DFT results

HfNiON (space group P2$_1$/m)
functional: DFT-r2SCAN
nickel electric field gradient (V$_{zz}$): -6.12 ×10²¹ V/m²
electric field gradient asymmetry η at the nickel nucleus: 0.54
abs(C$_Q$) for Ni: 24.0 MHz
highest pure quadrupole resonance frequency of nickel: 12.5 MHz
hafnium electric field gradient (V$_{zz}$): 8.40 ×10²¹ V/m²
electric field gradient asymmetry η at the hafnium nucleus: 0.43

Ce$_3$BO$_3$S$_3$ (space group P$\bar{1}$)
functional: DFT-r2SCAN
boron electric field gradient (V$_{zz}$): 2.67 ×10²¹ V/m²
electric field gradient asymmetry η at the boron nucleus: 0.01
abs(C$_Q$) for B: 2.62 MHz
highest pure quadrupole resonance frequency of boron: 1.31 MHz

BiIrP (space group P2$_1$/c)
functional: DFT-r2SCAN
bismuth electric field gradient (V$_{zz}$): 20.5 ×10²¹ V/m²
electric field gradient asymmetry η at the bismuth nucleus: 0.81
abs(C$_Q$) for Bi: 209 MHz
highest pure quadrupole resonance frequency of bismuth: 32.9 MHz
phosphorus electric field gradient (V$_{zz}$): -4.47 ×10²¹ V/m²
electric field gradient asymmetry η at the phosphorus nucleus: 0.27

GaZn$_2$La$_2$ (space group C2/m)
functional: DFT-r2SCAN
gallium electric field gradient (V$_{zz}$): 1.67 ×10²¹ V/m²
electric field gradient asymmetry η at the gallium nucleus: 0.80
abs(C$_Q$) for Ga: 6.91 MHz
highest pure quadrupole resonance frequency of gallium: 3.81 MHz

In$_6$Ir$_4$La (space group I$\bar{4}$2m)
functional: DFT-r2SCAN
lanthanum electric field gradient (V$_{zz}$): 14.9 ×10²¹ V/m²
electric field gradient asymmetry η at the lanthanum nucleus: 0.00
abs(C$_Q$) for La: 74.2 MHz
highest pure quadrupole resonance frequency of lanthanum: 15.9 MHz

Ca$_6$N$_2$Te$_3$ (space group I4/mmm)
functional: r²SCAN+rVV10
nitrogen electric field gradient (V$_{zz}$): -0.36 ×10²¹ V/m²
electric field gradient asymmetry η at the nitrogen nucleus: 0.00
abs(C$_Q$) for N: 0.178 MHz
highest pure quadrupole resonance frequency of nitrogen: 0.133 MHz

Zr$_3$PTe$_3$ (space group P2$_1$/m)
functional: r²SCAN+rVV10
phosphorus electric field gradient (V$_{zz}$): -0.24 ×10²¹ V/m²
electric field gradient asymmetry η at the phosphorus nucleus: 0.74

TaBaTlS$_4$ (space group Pnma)
functional: r²SCAN+rVV10
tantalum electric field gradient (V$_{zz}$): -3.17 ×10²¹ V/m²
electric field gradient asymmetry η at the tantalum nucleus: 0.40
abs(C$_Q$) for Ta: 243 MHz
highest pure quadrupole resonance frequency of tantalum: 51.2 MHz

AuTeBr (space group P2$_1$/c)
functional: r²SCAN+rVV10
tellurium electric field gradient (V$_{zz}$): -33.1 ×10²¹ V/m²
electric field gradient asymmetry η at the tellurium nucleus: 0.34
bromine electric field gradient (V$_{zz}$): 38.7 ×10²¹ V/m²
electric field gradient asymmetry η at the bromine nucleus: 0.10
abs(C$_Q$) for Br: 289 MHz
highest pure quadrupole resonance frequency of bromine: 145 MHz

Ta$_4$Zr$_2$C$_3$As$_3$ (space group C2/c)
functional: DFT-r2SCAN
zirconium electric field gradient (V$_{zz}$): -2.67 ×10²¹ V/m²
electric field gradient asymmetry η at the zirconium nucleus: 0.35
abs(C$_Q$) for Zr: 11.3 MHz
highest pure quadrupole resonance frequency of zirconium: 3.32 MHz